amorphous (In2O3)0.504(SnO2)0.421(ZnO)0.075 | r2SCAN with HSE06's shift (remark: a learned potential made the glass) | refractive index at 633 nm 2.127
amorphous (ZnO)0.69(Ga2O3)0.19(SiO2)0.119 | r2SCAN with HSE06's shift (remark: a learned potential made the glass) | refractive index at 633 nm 1.883
amorphous Si62N38 (at.%, density 2.821 g/cm³) | r2SCAN with HSE06's shift (remark: a learned potential made the glass; this method failed a lab check: refractive index) | refractive index at 633 nm 3.060
amorphous Sn56Zn32Si12 oxide | r2SCAN with HSE06's shift (remark: a learned potential made the glass) | refractive index at 633 nm 1.985
amorphous B52N21H17Si10 (density 1.729 g/cm³) | r2SCAN with HSE06's shift (remark: a learned potential made the glass; this method failed a lab check: refractive index) | refractive index at 633 nm 2.426
amorphous Si72C28 (at.%, density 2.301 g/cm³) | r2SCAN with HSE06's shift (remark: a learned potential made the glass; this method failed a lab check: refractive index) | refractive index at 633 nm 3.726
amorphous (ZnO)0.785(SnO2)0.168(In2O3)0.047 | r2SCAN with HSE06's shift (remark: a learned potential made the glass) | refractive index at 633 nm 2.087
amorphous Si58N42 (at.%, density 2.800 g/cm³) | r2SCAN with HSE06's shift (remark: a learned potential made the glass; this method failed a lab check: refractive index) | refractive index at 633 nm 2.874
amorphous (In2O3)0.299(ZnO)0.429(SnO2)0.273 | r2SCAN with HSE06's shift (remark: a learned potential made the glass) | refractive index at 633 nm 2.120